| Crystal | Symmetry | System | Theory | Remark | Result |
|---|---|---|---|---|---|
| AgAlSiS4 | #82 | - | r²SCAN | - | atomic volume 22 Å³ per atom |
| Mg2ZnTe3 | #9 | - | r2SCAN, from the elastic constants | - | vL (polycrystal) 3.82 km/s; shear-wave speed in the polycrystal 1.95 km/s; θD from the elastic constants Cij 203 K |
| Sc24GeTe11S24 | #47 | - | HSEsol | - | net magnetic moment μ 0.0 Bohr magnetons per atom |
| ScInAl2N4 | #12 | (100) in-plane biaxial strain of +1.6% | r²SCAN | - | longest In bond length in the first coordination shell 2.285 Å; ε⊥ (normal to the (100) plane) -0.549 % |
| Ho3GaS6 | #36 | - | r²SCAN | - | largest longitudinal piezoelectric stress constant 0.13 C m⁻²; largest longitudinal piezoelectric charge coefficient 1.5 pC/N; maximum piezoelectric strain constant in shear 2.7 pC/N; hydrostatic d coefficient magnitude 0.9 pC/N; longitudinal piezoelectric g constant maximised over direction 13.4 mV m/N; max. coupling kt² 0.1 % |
| YTi2CoIr | #107 | - | r²SCAN | - | interband imaginary permittivity ε″ at 0.5 eV 57; interband imaginary permittivity ε″ at 0.75 eV 34; interband imaginary permittivity ε″ at 1 eV 30; interband imaginary permittivity ε″ at 1.25 eV 28; interband imaginary permittivity ε″ at 1.5 eV 21; interband imaginary permittivity ε″ at 2 eV 18 |
| tetragonal CHN | #107 | pressure: 1 GPa | HISS | - | calculated Eg 8.9 eV |
| PbHg4SSe4 | R3m | - | GGA-PBEsol | - | enthalpy of formation -0.2 eV atom⁻¹ |
| Hf2Mo3Si | #194 | - | r²SCAN | - | spectral reflectance R(λ) at 450 nm 59 %; spectral reflectance R(λ) at 550 nm 57 %; spectral reflectance R(λ) at 633 nm 59 %; spectral reflectance R(λ) at 650 nm 59 % |
| YAu7Al5 | #44 | - | r²SCAN | - | bare conduction-electron plasma energy Ep 3.74 eV; smallest principal Drude plasma energy ħω_p 3.32 eV; lowest bulk plasmon energy 13.62 eV; Q_LSP (−ε′/ε″) at 633 nm 0.60; solar absorptivity of the opaque material 31 %; light transmittance τv of a 10 nm layer 21 % |
| Ba2MgSi2O7 (barium magnesium disilicate) | #113 | - | r²SCAN | - | powder d_eff 0.13 pm/V; largest nonlinear optical coefficient d with fundamental and second harmonic polarised in the same direction 0.18 pm/V; Miller coefficient 0.022 pm/V |
| KAg2MnCl8 | #2 | - | r2SCAN+U+rVV10 | - | calculated Eg 0.4 eV |
| MgZnPt3Si | R3m | - | DFT-LDA | doubtful | N(E) within ~0.2 eV of EF 0.188 states/eV per atom |
| Pnma FeB(110) on R-3m PdCoO2(01-12) | - | - | r2SCAN+rVV10 | - | interface separation energy 2.67 J/m^2; shortest interfacial contact distance 1.41 Å; interfacial contact potential -0.22 eV |
| Cs3La3UTe8 | #166 | - | r2SCAN+rVV10 | - | mean atoms-in-molecules (AIM) basin volume for Cs 41.0 Å^3; mean atoms-in-molecules (AIM) basin volume for La 23.9 Å^3; mean atoms-in-molecules (AIM) basin volume for U 23.3 Å^3; mean atoms-in-molecules (AIM) basin volume for Te 52.1 Å^3 |
| ThPuH5 | #123 | - | r²SCAN | - | magnitude of ms(Pu) with SOC 4.47 μ_B |